r²SCAN gives PaU2O8 (Pmma) a ⟨q_Bader⟩(Pa) of 3.05 e, a ⟨q_Bader⟩(U) of 2.98 e and a ⟨q_Bader⟩(O) of -1.13 e.
r²SCAN gives BaTiOF4 (Pbcm) a strongest IR peak position of 512 cm⁻¹, a highest infrared intensity among the vibrational modes of 1197 km/mol, a total IR intensity of 4739 km/mol and a largest ωLO among the polar modes of 860 cm⁻¹.
r²SCAN predicts that YCdZn (P-62m) has a ρλ along the worst axis of 37.0 ×10⁻¹⁶ Ω m².
r²SCAN predicts that Na4Pu3ZrS8 (R-3m) has a ρλ along the worst axis of 333 ×10⁻¹⁶ Ω m² and a degree of transport spin polarisation of 100 %.
GAM predicts that AlFeO3 (R3c) (remark: not the ground state) has a calculated bandgap energy of 0.87 eV.
GGA-PBEsol predicts that Pb3CaTe4 (Cmmm) (remark: doubtful) has a relative permittivity εr (electronic contribution, averaged over directions) of 18.73, a Tr(κL)/3 at 300 K of 2.085 W m⁻¹ K⁻¹, an isotropic average of the lattice thermal conductivity tensor at 300 K in the absence of isotopic disorder of 2.094 W m⁻¹ K⁻¹ and a zero-frequency electronic refractive index (directional average) of 4.327.
r²SCAN predicts that MgHfIr2 (P4/mmm) has a partial DOS of Hf 5d states at EF per eV and Hf atom of 0.073 and a partial DOS of Ir 5d states at EF per eV and Ir atom of 0.082.
r²SCAN predicts that a random substitutional alloy of Sn0.381Ge0.619O2 (P4_2/mnm) has an energy of mixing of 43.8 meV atom⁻¹, an interaction parameter Ω of 0.557 eV per shared site, a ρ of 6.54 g/cm³ and a (V − V_Vegard)/V_Vegard of 0.3 %.
r²SCAN gives Am2Ge2O7 (Fd-3m) (at 600 K) a median mean free path of heat-carrying phonons of 28 nm, a median group speed of heat-conducting phonon modes of 2.6 km/s and a thermal-conductivity-weighted median phonon lifetime of 8.9 ps.
r²SCAN gives BaAg4Al4 (I422) a modulus of elasticity in shear of 35 GPa and a Young modulus of 91 GPa.
r2SCAN + SOC gives NiCrTe3 (R-3) a spin-only saturation magnetization μ₀M_s of 0.40 T.
HSE06 + SOC gives the Ge/ZnS0.3125Se0.6875 interface, coherently strained to (110)-oriented Ge an Ev(Ge) - Ev(ZnS0.3125Se0.6875) of 1.647 eV, a calculated Eg(Ge) of 0.716 eV and a calculated Eg(ZnS0.3125Se0.6875) of 2.382 eV.
r²SCAN gives YScHg (P2_1/m) a log-log slope of magnetic moment versus volume of 2.57 and a hydrostatic bulk modulus of 69.2 GPa.
r2SCAN+rVV10 gives RbPuSnCl6 (P312) a formation energy from the elements of -1.99 eV atom⁻¹.
r²SCAN gives bismuth scandate (BiScO3) (R3c) (at 300 K) a κ_lat (a axis) of 3.2 W m⁻¹ K⁻¹, a b-axis lattice thermal conductivity of 3.2 W m⁻¹ K⁻¹ and a phonon thermal conductivity parallel to c of 3.4 W m⁻¹ K⁻¹.
r²SCAN predicts that UOsGa5 (P4/mmm) has a formation energy relative to the convex hull of 0.0 meV atom⁻¹, an energy of cohesion of 4.34 eV atom⁻¹, a ρ of 10.13 g/cm³ and a formation enthalpy with spin-orbit coupling of -0.377 eV atom⁻¹.
r2SCAN+U predicts that NiV2O6·4H2O (C2/c) has a ⟨q_Bader⟩(Ni) of 1.44 e, a ⟨q_Bader⟩(V) of 2.31 e, a ⟨q_Bader⟩(O) of -1.11 e and a ⟨q_Bader⟩(H) of 0.63 e.
r²SCAN predicts that Co3Ir (I4/mmm) has an Ir magnetic moment of 0.89 Bohr magnetons.
rMS-RPBEl gives CaZrP2O8 (C2/m) a formation energy from the elements of -2.71 eV atom⁻¹.
GGA-PBEsol predicts that Ca3BrCl5 (Amm2) has a VRH shear modulus G of 15.94 GPa, a modulus of elasticity (Hill average) of 41.39 GPa, a ν_VRH of 0.298, an aggregate compressional wave velocity VP of 4.340 km/s and a polycrystalline transverse sound velocity of 2.327 km/s.
r²SCAN predicts that Sr2Pd3ZnSn4 (P-4m2) has an energy width ΔE of the hyperbolic window of 0.00 eV and an average interband ε₂ between 800 and 2500 nm of 28.
GGA-PBEsol predicts that K2AgMnBr6 (C2/m) (no spin) has an average volume per atom of 27.0 Å3/atom.
r²SCAN gives SrSc2S4 (Cmcm) an effective mass of electrons of 0.61 m₀.
r2SCAN+rVV10 gives Ba6IrN (C2/m) a bandgap calculated with spin–orbit coupling (SOC) of 0.00 eV.